Computed values

compound & theory & bulk modulus by the RPA [GPa] \\
\hline
ThCr2Si2-type Co$_2$ScSi$_2$ & the RPA on the bulk modulus (on r2SCAN's orbitals) & 162.4 \\